triclinic K4O4Sn (space group P-1, triclinic), Er_{K}, site 2i at 0.27 0.01 0.94 by r2SCAN with HSE06 band edges (remark: further charges may be stable) → number of unpaired electrons outside 4f shells in charge state +2 0.00, number of unpaired electrons outside 4f shells in charge state +1 1
Dy(IO3)3 (space group P21/c), Ca on Dy's site by r2SCAN with HSE06 band edges → number of unpaired electrons outside 4f shells in charge state +1 0.00, number of unpaired electrons outside 4f shells in charge state 0 1, number of unpaired electrons outside 4f shells in charge state -1 0.00